DFT results

Q: What does DFT (r2SCAN) give for Ti4InPN2 (P-6m2, #187)?
A: The formation energy per atom is -1.39 eV per atom.